## (10-11) Zn2TiON2 surface (space group P6_3mc)
r2SCAN results
remark: may be polar
surface energy γ: 1.8 J m⁻²

## (121) TmFe4Si2 surface (space group Pnnm)
r2SCAN results
surface energy γ: 2.0 J m⁻²

## CaMoO3 (space group P21/c), (010) surface, ending in 2 O over O
r2SCAN+U results
surface energy γ: 1.4 J m⁻²

## (102) Fe2Co surface (space group P4/mmm)
r2SCAN results
surface energy γ: 2.8 J m⁻²

## (100) NiPt surface (space group C2/m), Ni termination above Pt
r2SCAN results
surface energy γ: 1.8 J m⁻²

## (21-30) lithium monoboride surface (space group P6_3/mmc)
r2SCAN results
surface energy γ: 0.9 J m⁻²

## (0001) LuAl23B48 surface (space group R-3m)
r2SCAN results
surface energy γ: 1.4 J m⁻²

## (210) ordered BeSn0.5Si0.5As2 surface (space group Pc)
r2SCAN results
surface energy γ: 0.8 J m⁻²

## (010) CaAs2 surface (space group P2_1/m), film thickness 3.8 Å
r2SCAN results
surface energy γ: 0.6 J m⁻²

## (110) BeZnGe2As4 surface (space group P-42c)
r2SCAN results
surface energy γ: 0.8 J m⁻²

## (321) V6NiGa surface (space group Pm-3)
r2SCAN results
surface energy γ: 2.5 J m⁻²

## (0001) NiAs2O6 surface (space group P-31m)
r2SCAN results
surface energy γ: 0.9 J m⁻²

## (111) Li2MgIr surface (space group P-43m)
r2SCAN results
surface energy γ: 1.0 J m⁻²

## (100) cadmium telluride surface (space group Pnma), film thickness 14.1 Å
r2SCAN results
surface energy γ: 0.1 J m⁻²

## (123) Sr3In11 surface (space group Immm), In termination above In and 2 In
r2SCAN results
surface energy γ: 0.5 J m⁻²

## (110) M-yttrium tantalate surface (space group C2/c), film thickness 14.2 Å
PET-OMat-S (machine-learned potential) results
surface energy γ: 1.0 J m⁻²